DFT results

MgCd3Zn3S7 [R3m, #160] was studied in GGA-PBEsol, where its conventional cell volume (hexagonal axes, 42 atoms) equals 922.4 Å³.
Within SevenNet-0 (machine-learned potential), MgCuAgGeO4 [I-4, #82] is found to have a unit cell volume (Z = 2) of 211.3 Å³ and a volume per atom of 13.20 Å³.
Within r²SCAN, Zn2InN [Pmm2] is found to have a cell volume of 1194 Å³ and a number of atoms in the cell of 80.
Within GGA-PBEsol, Mg5CoNi2O8 [P4/mmm, #123] (remark: not the ground state) is found to have a unit-cell volume of 145.7 Å³ and a number of atoms in the cell of 16.
Within SCAN+rVV10, zinc-blende scandium(III) nitride is found to have a unit cell volume (8 atoms) of 115.7 Å³.
Within r²SCAN, NbMo3B5 [I41/amd, #141] is found to have a unit cell volume of 715.0 Å³ and a number of atoms in the cell of 72.
Na4BeP2 [R-3m] was studied in r2SCAN+rVV10, where its conventional cell volume (hexagonal axes) equals 483.6 Å³ and its number of formula units Z equals 3.
Within vdW-DF3-opt2, HoAu7 [Fm-3m, #225] is found to have a cell volume (32 atoms) of 590.1 Å³.
BaAgAlGa2 [C2, #5] was studied in GGA-PBEsol, where its volume of the unit cell (10 atoms) equals 222.3 Å³.
Within r2SCAN+U, KBaCoF6 [R-3m, #166] is found to have a conventional cell volume (hexagonal axes) of 786.2 Å³, a number of formula units Z of 6 and a volume per atom of 14.56 Å³.
Within PET-OMat-S (machine-learned potential), CaCo2CO [Fmmm, #69] (remark: doubtful: it relaxed to a cell whose proportions differ from the given one's by over 8%) is found to have a conventional cell volume of 569.0 Å³ and a number of formula units Z of 8.
ScGaO3 [R-3c, #167] was studied in GGA-PBEsol, where its unit cell volume (hexagonal axes) equals 309.0 Å³, its number of atoms in the cell equals 30 and its volume per atom equals 10.30 Å³.
Within r²SCAN, BeAl2GeN4 [I-42m, #121] is found to have a unit cell volume (16 atoms) of 157.9 Å³ and a volume per atom of 9.870 Å³.
CsY4In5 [P4/mmm] was studied in GGA-PBE, where its unit cell volume equals 300.2 Å³ and its number of formula units Z equals 1.
AlTe [P63/mmc] was studied in r2SCAN+rVV10, where its unit-cell volume (Z = 4) equals 250.8 Å³.
Within r²SCAN, Fe3GaSb [P-6m2, #187] is found to have a volume of the conventional unit cell of 75.55 Å³ and a number of atoms in the cell of 5.